Calculated properties

LaCr4Am3O12 [Pm]
functional: r2SCAN+U
effective mass of electrons at an angle of 7° to the normal of the (100) plane: 5.0 m₀
electron effective mass along the b axis: 6.9 m₀
effective mass of electrons at an angle of 7° to the crystallographic c axis: 8.0 m₀

ordered Ta0.5Nb0.5W [Pm]
functional: PET-OMAD-S (machine-learned potential)
enthalpy of formation: -0.04 eV per atom

Ga2Al [P4/mmm], neutral Ga-on-Al antisite defect (Ga_{Al}), periodic cell with 54 atoms
functional: r²SCAN
average outward movement of the atoms coordinating the defect site: 0.024 angstrom
largest displacement of a host atom: 0.034 angstrom

K4ZnSb2 [R-3m], biaxially strained by -1% in the (10-10) plane
functional: DD-RSH-CAM
theoretical band gap: 2.00 eV

monolayer molybdenum diselenide supported on titanium disulfide
functional: r2SCAN+rVV10 with HSE06 band edges
remark: this method failed a lab check: a barrier's change between two contacts, against spectra
n-type SBH: 1.72 eV
p-type SBH: 0.0847 eV

Pt2AgGa2 [P-3m1], on the lattice of Pt2ZnGa2
functional: PBEsol
lowest ω_opt(Γ) (< 0 if imaginary): 84.42 1/cm

La2GeRuO8 [C2]
functional: r²SCAN
mean Bader basin volume V_Bader of La: 17.8 Å³
mean Bader basin volume V_Bader of Ge: 7.5 Å³
mean Bader basin volume V_Bader of Ru: 10.1 Å³
mean Bader basin volume V_Bader of O: 13.4 Å³

ZnMnAs2O7 [P21/c]
functional: r2SCAN+U
3d-projected electron count per Zn site in the occupied bands: 10
zinc 3d band centre (filled states only, valence band top at zero): -5.01 eV
3d-projected electron count per Mn site in the occupied bands: 5.1
manganese 3d band centre (filled states only, valence band top at zero): -2.20 eV
4s-projected electron count per As site in the occupied bands: 0.5
arsenic 4s band centre (filled states only, valence band top at zero): -10.11 eV

Ba3NaTa4Ir4 [I4mm]
functional: PET-MAD-S 1.6 (machine-learned potential)
lowest ω_opt(Γ) (< 0 if imaginary): 55.08 1/cm

Sc2ZrF11 [Ibam]
functional: r2SCAN shifted to the HSE06 gap
index of refraction for a-polarized light (589 nm): 1.62
index of refraction along b at a wavelength of 589 nm: 1.94
nc(589 nm): 1.52

Sr3Zn2In4 [C2/m]
functional: r²SCAN
bandwidth of hyperbolic dispersion: 0.00 eV
⟨ε2^inter⟩ (800–2500 nm): 30

SrCo3(P2O7)2 [P21/c]
functional: r2SCAN+U
Sr root mean square displacement (1D RMSD) at 0 K: 0.043 angstrom
Co root mean square displacement (1D RMSD) at 0 K: 0.042 angstrom
P root mean square displacement (1D RMSD) at 0 K: 0.040 angstrom
O root mean square displacement (1D RMSD) at 0 K: 0.057 angstrom

pyrite-type SiO2 [Pa-3]
functional: PBEsol
static dielectric constant: 15.0
experimental value: SiO2 (amorphous, fused quartz): static permittivity 3.9 (at 1 MHz)

orthorhombic strontium stannate (001) with a hexagonal scandium diboride (10-11) overlayer
functional: r2SCAN+rVV10 with HSE06 band edges
remark: this method failed a lab check: a barrier's change between two metals on one substrate
n-type SBH: -0.08 eV
p-type SBH: 3.65 eV

amorphous Zr81Ta19 oxide
functional: r2SCAN+rVV10
remark: a learned potential made the glass
300 K min. thermal conductivity (Cahill-Pohl): 1.0 W/mK
Cahill–Pohl κ_min(T → ∞): 1.2 W/mK
longitudinal acoustic velocity: 5.59 km/s
S-wave velocity: 2.80 km/s

SmF3 [Pnma]
functional: r²SCAN
average Sm vibrational frequency ωav: 153 1/cm
average F vibrational frequency ωav: 293 1/cm